Simulation summary

When HfTi2 [P6/mmm] is calculated with r2SCAN, the E_form is -0.02 eV per atom.